Calculated properties

Cs₂MnNp₂Se₆ [C2/m, No. 12] / r2SCAN+rVV10 / hole eff. mass (14° from bc-plane normal): 15 mₑ / b-axis hole effective mass: 16 mₑ / m_h at 14° to [001]: 32 mₑ